Computed values

According to DFT-r2SCAN, tetragonal Ir₂MnAl (space group P4/mmm, no. 123) has a density of states at the Fermi energy of 0.33 per eV per atom.
At the DFT-r2SCAN level, monoclinic VW₂Mo₂ (401̄) (space group C2/m, no. 12) shows a surface energy σ of 3.2 J/m².